[r2SCAN] orthorhombic Fe4Sr2CP3 (Amm2): states at the Fermi level per eV per atom of its element (Sr 4d) = 0.14, states at the Fermi level per eV per atom of its element (Fe 3d) = 0.54, states at the Fermi level per eV per atom of its element (C 2p) = 0.14, states at the Fermi level per eV per atom of its element (P 3p) = 0.12
[r2SCAN] monoclinic Zn8AuAg2 (C2/m): states at the Fermi level per eV per atom of its element (Ag 4d) = 0.036, states at the Fermi level per eV per atom of its element (Au 5d) = 0.040, states at the Fermi level per eV per atom of its element (Zn 3d) = 0.005